Calculated properties

Crystal  Space group  System  Theory  Result
ScAgF4  P21/c, No. 14  -  DFT (r2SCAN)  shortest interatomic contact 1.974 Å
La2Pd4P3 (101)  I-4m2, No. 119  La termination above Pd, La and P and, on the other side, Pd termination above P, Pd, P, Pd and P  DFT (r2SCAN)  averaged surface energy E_surf 1.37 J m-2; average of the principal surface stresses (mean of both faces, tension positive) 1.3 N/m